Simulation summary

HSE06 gives orthoferrite SmFeO3 in Pnma, no. 62 (remark: 4f moments left out) a net magnetic moment of 0.00 μB/formula unit.

r2SCAN predicts that hexagonal calcium copper bismuth phosphide Ca8Cu8BiP7 in P-6m2, no. 187 has a total spin moment of 0.00 μB/formula unit.

r2SCAN gives tetragonal intermetallic Fe3Ni12Zn in P4/mmm, no. 123 a net magnetisation of 17.08 μB per formula unit.

r2SCAN+rVV10 predicts that hexagonal lanthanum niobium sulfide La3NbS5 in P63/m, no. 176 has a magnetic moment of 0.00 μB per formula unit.

r2SCAN gives orthorhombic iron ruthenium germanide Fe2RuGe in Pmmm, no. 47 a net moment per formula unit of 0.00 μB.

r2SCAN+rVV10 predicts that cubic EuO (europium monoxide) in Fm-3m, no. 225 has a net magnetisation of 6.97 μB per formula unit.

PBEsol gives orthorhombic Mn2Sc2SiGe in Pmn21, no. 31 (remark: not the ground state) a net magnetisation of 2.85 μB per formula unit.

optB88-vdW gives cubic intermetallic MnFeCoGa in F-43m, no. 216 (remark: other calculations of this phase find no net moment) a magnetic moment of 3.04 μB/formula unit.

r2SCAN gives trigonal lithium aluminum oxide Li3Al2O4 in P-3m1, no. 164 a magnetic moment of 0.00 μB per formula unit.

rev-vdW-DF2 gives SnReSe4 in P3m1 (remark: another spin order may be lower) a net magnetisation of 0.87 μB per formula unit.

r2SCAN gives Cs2TlCuF6 in C2/m a magnetic moment of 0.00 μB/formula unit.

PW91 gives cubic intermetallic Co2AgAl in Fm-3m, no. 225 (remark: another spin order may be lower) a total magnetic moment of 1.3 μB per formula unit.

r2SCAN gives tetragonal Ce3Si6N11 in P4bm, no. 100 a magnetic moment of 3.0 μB/formula unit.

r2SCAN+rVV10 gives 1T-chromium diselenide a total spin moment of 2.32 μB per formula unit.

r2SCAN gives monoclinic intermetallic Tb2Ir2Hg in C2/c, no. 15 (remark: 4f moments left out) a magnetic moment of 0.00 μB/formula unit.

r2SCAN predicts that trigonal hafnium niobium carbide HfNb2C2 in P-3m1, no. 164 has a magnetic moment of 0.00 μB per formula unit.

r2SCAN gives orthorhombic titanium tin oxide Ti2SnO5 in Pmmn, no. 59 a net magnetic moment of 0.00 μB per formula unit.

optB86b-vdW predicts that hexagonal intermetallic BaAu2 in P6/mmm, no. 191 has a net moment of 0.00 μB/formula unit.

r2SCAN+rVV10 gives rhombohedral francium cerium telluride FrCeTe2 in R-3m, no. 166 a magnetic moment of 0.00 μB/formula unit.

r2SCAN+rVV10 gives TiVO4(NO3) in Pcca a net magnetic moment of 0.00 μB per formula unit.

PBEsol predicts that orthorhombic lutetium iron carbide LuFeC2 in Amm2, no. 38 has a net moment of 0.90 μB/formula unit.

PBE predicts that cubic intermetallic LiFeRh2 in Fm-3m, no. 225 has a total magnetic moment per formula unit of 0.00 μB.

r2SCAN+rVV10 gives orthorhombic Si2ON2 (disilicon dinitride oxide) in Cmc21, no. 36 a net moment per formula unit of 0.00 μB.

r2SCAN+rVV10 predicts that FeNiPd7 in Fmm2 (remark: another spin order may be lower) has a total spin moment of 6.60 μB per formula unit.

AM05 predicts that monoclinic manganese iron fluoride Mn3FeF8 in P2/m, no. 10 (remark: another spin order may be lower) has a magnetic moment of 1.00 μB/formula unit.

r2SCAN gives IrGa3 in P42/mnm a net magnetisation of 0.00 μB per formula unit.

r2SCAN gives CaY2BiO6 in R3 a net magnetic moment of 0.00 μB/formula unit.

r2SCAN gives trigonal Ba24Pt3Ti20O72C in P3m1, no. 156 a total magnetic moment of 0.00 μB per formula unit.

r2SCAN gives hexagonal intermetallic Hf2FeAl3 in P63/mmc, no. 194 a total magnetic moment per formula unit of 0.00 Bohr magnetons.

r2SCAN+rVV10 gives tetragonal thallium silver strontium telluride TlAg2SrTe4 in I4mm, no. 107 a magnetic moment per formula unit of 0.00 μB.

BEEF-vdW predicts that FeBi2PbO6 in R3 (remark: another spin order may be lower) has a net moment per formula unit of 2.0 μB.

HSEsol predicts that triclinic NaLiLu2N8O24 in P1, no. 1 has a magnetic moment of 0.00 μB per formula unit.